cubic TiTcNiAl in F-43m, #216 was studied in WC, where its cell volume equals 212.4 Å³, its number of formula units Z equals 4 and its volume per atom equals 13.28 Å³.

rhombohedral K2ZnC2O6 in R-3m, #166 was studied in LDA+U, where its conventional cell volume (hexagonal axes, 33 atoms) equals 361.0 Å³ and its volume per atom equals 10.94 Å³.

orthorhombic Sc3NiSi3 in Pnma, #62 was studied in r2SCAN, where its unit cell volume equals 462.6 Å³, its number of formula units Z equals 4 and its volume per atom equals 16.52 Å³.

Cs2SiAs2 in Ibam was studied in PET-OMAD-S+D3(BJ) (machine-learned potential), where its unit cell volume (20 atoms) equals 643.0 Å³.

Within r2SCAN, triclinic MgNb3O8 in P1, #1 is found to have a unit cell volume (Z = 1) of 137.0 Å³.

Within r2SCAN, rhombohedral Ge3Sn3N8 in R-3m, #166 is found to have a cell volume (hexagonal axes, 42 atoms) of 485.2 Å³.

monoclinic HfZrSe4 in C2/m, #12 was studied in PBE+D3(BJ), where its volume of the conventional unit cell equals 290.7 Å³ and its number of formula units Z equals 2.

Zr3WN6 in Cmc21 was studied in r2SCAN, where its unit cell volume (40 atoms) equals 500.0 Å³.

Within PBEsol, tetragonal GaInY2N4 in P4/mmm, #123 is found to have a conventional cell volume (8 atoms) of 103.9 Å³ and a volume per atom of 12.99 Å³.

rhombohedral La8Bi3SbTe4 in R-3m, #166 was studied in r2SCAN+rVV10, where its volume of the unit cell (hexagonal axes, Z = 3) equals 1674 Å³.

hexagonal TaNb2CN2 in P-6m2, #187 was studied in r2SCAN, where its cell volume (6 atoms) equals 66.32 Å³ and its volume per atom equals 11.05 Å³.

MoGaAl4 in C2221 was studied in r2SCAN, where its volume of the conventional unit cell equals 363.6 Å³ and its number of formula units Z equals 4.